Calculated properties

formula & space group & theory & N$_{v}$*K* for holes (HSE06) & HSE06 hole effective mass along the lightest direction [m0] & largest principal hole effective mass (HSE06) [m0] & smallest HSE06-calculated vertical energy distance from the hole band to the next band near the VB edge [eV] & assured HSE06 complexity factor for holes & assured hole density-of-states effective mass (HSE06) [m0] \\
\hline
chalcopyrite MgSiAs2 & I-42d & HSE06 & 0.9 & 0.24 & 0.51 & 0.23 & 0.9 & 0.35 \\